Formula	Space group	Theory	Result
MoN2Ti3	C222	PET-OMat-S (machine-learned potential)	volume of the conventional unit cell 301.3 Å³; number of atoms in the cell 24; volume per atom 12.55 Å³
Bi3C2NSc9	P-3m1	DFT-PBEsol	volume of the unit cell 272.3 Å³; number of atoms in the cell 15
Bi2Sc5Si2	Cmce	r2SCAN+rVV10	unit cell volume 793.8 Å³; number of atoms in the cell 36
Se2Te4W3	P3m1	DFT (LDA)	volume of the conventional unit cell (Z = 1) 211.1 Å³; volume per atom 23.46 Å³